Q: What does time-dependent r²SCAN give for CsGdSiS4 in P2_12_12_1?
A: The main peak of electron energy loss by TDDFT is 20.1 eV.